La3TlO (Pm-3m) by DFT-r2SCAN => total moment μ_tot 0.00 μB per formula unit
Co2Pt3Cu2 (R3m) by DFT-r2SCAN (remark: another spin order may be lower) => total magnetic moment per formula unit 4.46 μB
α-silver gallium oxide by DFT-r2SCAN => net moment per formula unit 0.00 μB
K4La3NpS8 (R-3m) by r2SCAN+rVV10 => total spin moment 4.0 μB/formula unit
GeS2 (P21/c) by DFT-HSE06 => total spin moment 0.00 μB per formula unit
Cs3CuNiO4 (Cmcm) by PBE+U => total spin moment 0.00 μB/formula unit
ilmenite-type MgGeO3 (R-3) by DFT-r2SCAN => total spin moment 0.00 μB per formula unit
BiInO2 (P63/mmc) by r2SCAN+rVV10 => net moment 0.00 μB/formula unit
CoMn (P4/mmm) by DFT (LDA) (remark: other calculations of this phase find no net moment) => total magnetic moment 0.51 μB per formula unit
ZrAl4C4 (P-3m1) by r2SCAN+rVV10 => net moment 0.00 μB/formula unit
GdSiBO5 (P21/c) by DFT-r2SCAN (remark: the magnetic order is undecided) => total spin moment per formula unit 0.00 μB
CaNi3Se4 (C2/m) by DFT-r2SCAN => total spin moment per formula unit 0.00 μB